DFT results

r²SCAN run on monoclinic Na2Be2O3 [C2/m, no. 12] finished: ε(0) = 8.3
r²SCAN run on BaGa4 [I4/mmm] finished: ΔHf = -0.51 eV per atom